First-principles data

We ran DFT-r2SCAN on Al7 Y3 Zn4 in C2/m and found that its theoretical density is 4.63 g/cm³, its formation energy ΔE_cp relative to the most competing phases is 17 meV per atom, its cohesive energy per atom is 3.55 eV per atom and its DOS at E_F is 0.38 per eV per atom.

When SrCr2O6 in C2/m is calculated with r2SCAN+U, the theoretical density is 4.19 g/cm³ and the formation energy ΔE_cp relative to the most competing phases is 196 meV per atom.

When B2 ScAl in Pm-3m is calculated with DFT-r2SCAN, the theoretical density is 3.12 g/cm³, the cohesive energy per atom is 4.28 eV per atom and the DOS at E_F is 0.36 per eV per atom.

When non-crystalline 74.3TiO2-7.4Ga2O3-6.9La2O3-11.4HfO2 (mol%) is calculated with r2SCAN+rVV10 (remark: a learned potential made the glass), the density (d) is 5.101 g/cm³, the E-modulus is 123.438 GPa, the mean number of nearest neighbours around a cation is 5.883, the average bond distance is 2.052 Å and the formation energy per atom is -3.281 eV per atom.

When MgSc2TaS6 in C2/m is calculated with r2SCAN+rVV10, the theoretical density is 4.01 g/cm³, the formation energy ΔE_cp relative to the most competing phases is 31 meV per atom, the cohesive energy per atom is 5.49 eV per atom and the DOS at E_F is 0.07 per eV per atom.

When O6 Ru1 Sn1 Y1 in Pna2_1 is calculated with DFT-r2SCAN, the theoretical density is 6.20 g/cm³, the formation energy ΔE_cp relative to the most competing phases is 20 meV per atom and the cohesive energy per atom is 5.55 eV per atom.

We ran r2SCAN+rVV10 on kesterite Ag2CdSnSe4 and found that its theoretical density is 5.74 g/cm³, its formation energy ΔE_cp relative to the most competing phases is 7 meV per atom and its cohesive energy per atom is 3.13 eV per atom. Experiment gives Ag2CdSnSe4 (orthorhombic, Cmc21) a density of 5.821 g/cm³ (X-ray density).

We ran r2SCAN+rVV10 on Fe4 S2 Se3 Sn1 in P1 and found that its theoretical density is 4.81 g/cm³, its formation energy ΔE_cp relative to the most competing phases is 22 meV per atom and its cohesive energy per atom is 4.18 eV per atom.

We ran DFT-r2SCAN on Co3 Ir5 in C2/c and found that its theoretical density is 17.97 g/cm³, its cohesive energy per atom is 6.18 eV per atom and its DOS at E_F is 0.89 per eV per atom.

We ran r2SCAN+rVV10 on Rh2Pt7 in C2/m and found that its theoretical density is 19.52 g/cm³, its formation energy ΔE_cp relative to the most competing phases is 1 meV per atom, its cohesive energy per atom is 6.08 eV per atom and its DOS at E_F is 1.27 per eV per atom.

When In2 Sb1 Se5 in P3m1 is calculated with r2SCAN+rVV10, the theoretical density is 5.74 g/cm³, the formation energy ΔE_cp relative to the most competing phases is 40 meV per atom, the cohesive energy per atom is 3.18 eV per atom and the DOS at E_F is 0.14 per eV per atom.

We ran DFT-r2SCAN on Ba3 Ga1 O1 in Pm-3m and found that its theoretical density is 5.166 g/cm³, its mean nearest-neighbour (NN) spacing is 2.939 Å, its a is 5.428 Å and its average distance from the Ba site to its 2 nearest neighbors is 2.714 Å.

When B6As in R-3m is calculated with r2SCAN+rVV10, the theoretical density is 3.61 g/cm³, the formation energy ΔE_cp relative to the most competing phases is -178 meV per atom and the cohesive energy per atom is 6.05 eV per atom. In experiments on B6As (R-3m), the density is 3.583 g/cm³ (boron carbide type, rhombohedral, 300 K, X-ray).

When non-crystalline 51.8Nb2O5-30Bi2O3-18.2TiO2 (mol%) is calculated with r2SCAN+rVV10 (remark: a learned potential made the glass), the density (d) is 5.825 g/cm³, the E-modulus is 59.698 GPa, the mean number of nearest neighbours around a cation is 5.694, the average bond distance is 2.085 Å and the formation energy per atom is -2.507 eV per atom.

When F1 H2 N1 Zn1 in I2_12_12_1 is calculated with r2SCAN+rVV10, the theoretical density is 3.35 g/cm³, the formation energy ΔE_cp relative to the most competing phases is 7 meV per atom and the cohesive energy per atom is 3.48 eV per atom.

We ran DFT-r2SCAN on Al2 Be1 La2 O7 in P-42_1m and found that its theoretical density is 4.90 g/cm³, its formation energy ΔE_cp relative to the most competing phases is 88 meV per atom and its cohesive energy per atom is 6.65 eV per atom.